Calculated properties

PBEsol, Reuss's bound at 300 K gives Mo3P (I-42m) a Reuss bulk modulus at 300 K by PBEsol of 268.9 GPa.
r²SCAN+rVV10 gives tetragonal Rb2KO(NO2) (I4cm) a density of 3.14 g/cm³, an energy above competing phases of 22 meV/atom and a cohesive energy of 3.37 eV/atom.
r²SCAN+rVV10 predicts that TiOBr2 (C2) has a formation energy of -2.06 eV/atom.
HSE06 predicts that tetragonal Ba2TaBN4 (I-4) has a calculated least direct gap of 3.03 eV.
WC gives half-Heusler ScPdSb a calculated smallest direct gap of 1.180 eV.
PBEsol predicts that fluorite-type PtGa2 (Fm-3m) has an elastic constant C44 of 29.11 GPa, a Poisson's ratio (Hill average) of 0.417, a longitudinal speed of sound in a polycrystal of 3.870 km/s, a transverse speed of sound in a polycrystal of 1.460 km/s and an elastic Debye temperature of 190.6 K.
PBE predicts that K3Mo2F9 (R3m) has a calculated least direct gap of 2.06 eV.
r²SCAN predicts that Al3BO6 (Pnma) has a net magnetic moment of 0.00 μB/atom.
r²SCAN+rVV10 predicts that orthorhombic LiCu3S2 (Ibam) has a density of 4.15 g/cm³ and a cohesive energy of 3.82 eV/atom.
r²SCAN+rVV10 predicts that hexagonal tungsten trifluoride (P6_3/mcm) has a density of 7.16 g/cm³, an energy above competing phases of 495 meV/atom and a cohesive energy of 4.81 eV/atom.
r²SCAN predicts that trigonal Ni3Be2Si4 (P-3m1) has a formation energy of -0.33 eV/atom.
r²SCAN gives cubic ScTaTcIr (F-43m) a formation energy of -0.76 eV/atom.
vdW-DF-C09 predicts that the point defect As_{Se} in 1T-titanium diselenide (5.56% As substitution) has a density of states within about 0.4 eV of the Fermi level of 0.297 states/eV per atom.
PBEsol predicts that trigonal Ni2Ga3 (P-3m1) has a calculated band gap of 0.00 eV.
PBEsol gives tetragonal GaBAs2 (P-4m2) (ε_[110] = -2.4%, uniaxial) a bulk modulus of 100 GPa.
r²SCAN predicts that Fe(OH)2 (P-3m1) has a density of 3.60 g/cm³, an energy above competing phases of 86 meV/atom and a cohesive energy of 4.12 eV/atom. Experimentally, it has a density of 3.4 g/cm³ (given as specific gravity) and a cohesive energy of 1918.9 kJ/mol (standard enthalpy of atomisation at 298 K).